* Fr2Tl3InCl6 (Amm2): hybrid DFT (HSE06) (remark: doubtful: the cells may differ in a second way, such as a distortion that only some of them made, so their differences needn't come from the stated change) calculated band gap E_g 3.41 eV
* SrIrP (P2_13): DFT (r2SCAN) Drude plasma frequency 2.59 eV, Fermi velocity v_F (rms) 5.12 ×10⁵ m/s, interconnect figure of merit ρλ 37.8 ×10⁻¹⁶ Ω m²
* V2C(010) [Pbcn] grown on Ca3SnO(110) [Pm-3m]: r2SCAN+rVV10 shortest interatomic distance across the interface 2.33 Å, interface dipole 1.62 eV
* Sc2MoAg (P4/mmm): DFT (r2SCAN) Drude plasma frequency 4.19 eV, Fermi velocity v_F (rms) 3.95 ×10⁵ m/s, interconnect figure of merit ρλ 11.9 ×10⁻¹⁶ Ω m², minimum plasma energy ħω_p 3.96 eV, largest principal value of ω_p 4.62 eV, ρλ along the most favorable axis 11.2 ×10⁻¹⁶ Ω m²
* Mn3Pt5 (Cmmm): DFT (r2SCAN) average Mn Bader charge 1.02 e, average Pt Bader charge -0.61 e
* Li9Mg3(PO4)4F3 (P63): r2SCAN shifted to the HSE06 gap direct absorption onset at α = 1 μm⁻¹ 8.58 eV, calculated onset–gap separation (E_onset − E_gap) 0.89 eV, direct absorption onset at α = 10 μm⁻¹ 9.17 eV, α_dir(589 nm) 0.00 per μm, ideal PCE at 0.5 μm absorber thickness (direct transitions only) 0.0 %
* PdGa(110) [P2_13] grown on GeTe(11-20) [R3m]: r2SCAN+rVV10 (remark: this method failed a lab check: work of separation) work of interfacial separation 1.56 J m-2
* Mg6Au2Al (Immm): DFT (r2SCAN) reflectance at a wavelength of 450 nm 81 %, reflectance at a wavelength of 550 nm 82 %, reflectance at a wavelength of 633 nm 82 %, reflectance at a wavelength of 650 nm 81 %
* Nb7Mo (I4/mmm): hybrid DFT (HSE06) lowest q = 0 optical phonon frequency ν_opt (minus sign if imaginary) 96.55 cm^-1
* CdS(100) [F-43m]/PbS(100) [Fm-3m] interface: r2SCAN+rVV10 with HSE06 band edges VBO (CdS − PbS) -1.46 eV, CBO (CdS − PbS) 0.203 eV
* γ-GaSe (R3m), Sb on Se's site, site 3a at 0 0 0.29, in the growth that favours it most: r2SCAN+rVV10 with HSE06 band edges defect formation energy ΔH_D,q (q = 0, E_F = E_V) 1.45 eV, defect formation energy ΔH_D,q (q = -1, E_F = E_V) 1.59 eV
* CuBr(110) [F-43m]/Si(110) [Fd-3m] interface: r2SCAN+rVV10 with dielectric-dependent hybrid r2SCAN band edges (remark: not checked against measurements) VBO (CuBr − Si) -1.08 eV, CBO (CuBr − Si) 0.49 eV
* TlV(SO4)2 (R-3): r2SCAN+U shifted to the HSE06 gap static index of refraction (electronic only) 1.75, high-frequency dielectric constant 3.07, optical constant n at 589 nm 1.78, long-wavelength Δn 0.008, Δn(589 nm) 0.010, V_d 38
* ordered W0.5Mo0.5, (100) film, thickness ≈ 8 Å, Ru substituted for the outermost Mo: DFT (LDA) mean density of states in a window of roughly ±0.2 eV centred on E_F 0.977 states/eV per atom
* Ti5Te4(110) [I4/m] grown on CdSnAs2(110) [I-42d]: r2SCAN+rVV10 shortest interatomic distance across the interface 2.49 Å, interface dipole -1.27 eV
* FeCoSi2 (R3): DFT (r2SCAN) magnetization M 0.25 μB per atom
* Ni3Pt2B2 (C2/m): DFT (r2SCAN) shear modulus μ 72.0 GPa, elastic modulus 197 GPa, Poisson ratio 0.37, mass density 13.3 g/cc, modulus of hydrostatic compression 246 GPa, A^U 1.6
* Fe3Cr2P6TeO24 (R3): r2SCAN+U E_hull 87 meV atom⁻¹, mass density 3.78 g/cc, ΔH_f (incl. SOC) -2.145 eV/atom
* C15H9NO3 (P2_1): r2SCAN+rVV10 average C Bader charge 0.06 e, average O Bader charge -0.72 e, average N Bader charge 0.37 e
* I41/a BaMoO4(101) on P-1 CaGe2O5(10-1): r2SCAN+rVV10 work of interfacial separation 1.09 J m-2, shortest interatomic distance across the interface 2.29 Å, interface dipole -1.52 eV
* Mg2Mn3O8 (P6_3mc): r2SCAN+U fully spin-polarised energy range at the top of the valence band 0.35 eV, fully spin-polarised energy range at the bottom of the conduction band 0.63 eV
* MgO, Ag migration by the interstitial mechanism, rock-salt, charge +1: hybrid DFT (HSE06) (remark: this method missed its lab check) migration barrier in all three dimensions 0.12 eV
* CrTa2O5N (Cm): r2SCAN+U E_hull 50 meV atom⁻¹, mass density 8.34 g/cc, ΔH_f (incl. SOC) -2.606 eV/atom
* MnBi2O6 (P-31m), in the MgBi2O6 lattice: PBEsol+DMFT maximum dynamically screened moment of a d shell in the paramagnetic state 3.158 μB, highest instantaneous on-site magnetic moment of the d electrons 3.380 μB
* Mg2Ga2Se5 (P-3m1): hybrid DFT (HSE06) calculated band gap E_g 1.38 eV
* MnCoGa2 (I4/mmm): DFT (r2SCAN) reflectance at a wavelength of 450 nm 52 %, reflectance at a wavelength of 550 nm 55 %, reflectance at a wavelength of 633 nm 54 %, reflectance at a wavelength of 650 nm 55 %
* YScO3 (Pnma), V_Sc (q = 0) center, scandium-rich environment: DFT (r2SCAN) E_f (unrelaxed) 15.57 eV
* MoSe2(0001) [P6_3/mmc] grown on Cu2O(111) [Pn-3m]: r2SCAN+rVV10 work of interfacial separation 0.65 J m-2, shortest interatomic distance across the interface 2.42 Å, interface dipole -0.24 eV
* Ca2RhAg (P4/mmm): DFT (r2SCAN) atomic volume 21.9 A^3/atom
* La2C2N4ClF (Pm): DFT (r2SCAN) calculated minimum direct band gap 3.888 eV
* Bi4VTe7 (P-3m1), calculated at 300 K: r2SCAN+rVV10 median MFP of heat-carrying phonons 25 nm, median group velocity v_g of the heat carriers 1.2 km s⁻¹, median lifetime of heat-carrying phonons 19 ps
* LaMg9Ag2 (I4_1/amd): DFT (r2SCAN) density of states at the Fermi level 0.41 per eV per atom